When LaGa2AlS6 (C2/c, No. 15) is calculated with r2SCAN + spin-orbit coupling, the r2SCAN gap with the coupling is 2.57 eV.